As measured, PdO (P42/mmc) has a linear thermal expansion coefficient of 7.7 10⁻⁶/K (tetragonal, along c, 293 to 1023 K). Calculations on tetragonal PdO [P42/mmc] with PBEsol, fully quasi-harmonic yield a fully quasi-harmonic average linear thermal expansivity at room temperature using the PBEsol functional of 6.0 10⁻⁶/K.

With PBEsol, we obtain for Au$_{4}$BaMg$_{2}$ [I4/mmm] a fully quasi-harmonic average linear thermal expansivity at room temperature using the PBEsol functional of 25.7 10⁻⁶/K, a fraction of the positive thermal expansion canceled by negative-Grüneisen modes at room temperature (PBEsol) of 0.0 % and a PBEsol thermal expansion mismatch with 21 × 10⁻⁶/K (average linear coefficient at room temperature) of 0.2 10⁻⁶/K.

With PBEsol, we obtain for CaN$_{2}$Zr [R$\bar{3}$m] a fully quasi-harmonic average linear thermal expansivity at room temperature using the PBEsol functional of 9.8 10⁻⁶/K and a fraction of the positive thermal expansion canceled by negative-Grüneisen modes at room temperature (PBEsol) of 0.0 %.

Calculations on rock-salt ScP [Fm-3m] with PBEsol yield a fully quasi-harmonic average linear thermal expansivity at room temperature using the PBEsol functional of 9.6 10⁻⁶/K and a fraction of the positive thermal expansion canceled by negative-Grüneisen modes at room temperature (PBEsol) of 0.0 %.

With PBEsol, we obtain for KTbO2 [R-3m] a fully quasi-harmonic average linear thermal expansivity at room temperature using the PBEsol functional of 14.6 10⁻⁶/K and a proportion of the positive thermal expansion contribution cancelled by negative-Grüneisen phonons at room temperature in PBEsol of 0.0 %.

With PBEsol, fully quasi-harmonic, we obtain for P$_{4}$RuV$_{3}$ [Cmce] a fully quasi-harmonic average linear thermal expansivity at room temperature using the PBEsol functional of 8.6 10⁻⁶/K.

With PBEsol, we obtain for Ca$_{3}$NaO$_{6}$Sb [R$\bar{3}$c] a fully quasi-harmonic average linear thermal expansivity at room temperature using the PBEsol functional of 12.6 10⁻⁶/K and a fraction of the positive thermal expansion canceled by negative-Grüneisen modes at room temperature (PBEsol) of 0.0 %.

With PBEsol, we obtain for AsBi$_{2}$Lu$_{3}$Pd$_{3}$ [P$\bar{6}$2m] a fully quasi-harmonic average linear thermal expansivity at room temperature using the PBEsol functional of 21.4 10⁻⁶/K and a fraction of the positive thermal expansion canceled by negative-Grüneisen modes at room temperature (PBEsol) of 0.0 %.

With PBEsol, we obtain for BeB2C2 [Pmmn] a fully quasi-harmonic average linear thermal expansivity at room temperature using the PBEsol functional of 3.4 10⁻⁶/K and a fraction of the positive thermal expansion canceled by negative-Grüneisen modes at room temperature (PBEsol) of 0.0 %.

Calculations on BaC6 [R-3m] with PBEsol, fully quasi-harmonic yield a fully quasi-harmonic average linear thermal expansivity at room temperature using the PBEsol functional of 4.9 10⁻⁶/K.

Calculations on RhTe$_{2}$ (rhodium ditelluride) [Pnnm] with PBEsol, fully quasi-harmonic yield a fully quasi-harmonic average linear thermal expansivity at room temperature using the PBEsol functional of 7.3 10⁻⁶/K.

With PBEsol, we obtain for Li$_{4}$P$_{2}$Sr [R$\bar{3}$m] a fully quasi-harmonic average linear thermal expansivity at room temperature using the PBEsol functional of 21.0 10⁻⁶/K, a fraction of the positive thermal expansion canceled by negative-Grüneisen modes at room temperature (PBEsol) of 0.0 % and a squared average CLTE at room temperature multiplied by the bulk modulus at 0 K (DFT-PBEsol) of 16.1 J/(m³ K²).

With PBEsol, we obtain for B$_{2}$C$_{4}$La [Pmma] a fully quasi-harmonic average linear thermal expansivity at room temperature using the PBEsol functional of 4.6 10⁻⁶/K and a fraction of the positive thermal expansion canceled by negative-Grüneisen modes at room temperature (PBEsol) of 0.0 %.